{"formula": "ordered Ga0.75Al0.25P0.25As0.75", "sg": "Pmm2", "xc": "DFT (PBEsol)", "volume of the conventional unit cell [Å³]": 176.8, "number of atoms in the cell": 8, "volume per atom [Å³]": 22.09}
{"formula": "Ni5Mg4Ga", "sg": "P4/m", "xc": "PET-OMat-S (machine-learned potential)", "volume of the conventional unit cell [Å³]": 136.7, "number of atoms in the cell": 10}
{"formula": "CuSiTe3", "sg": "P-31m", "xc": "rev-vdW-DF2", "volume of the conventional unit cell (10 atoms) [Å³]": 259.4}
{"formula": "Ni2Au", "sg": "I4/mmm", "xc": "DFT-LDA", "volume of the conventional unit cell (6 atoms) [Å³]": 74.13}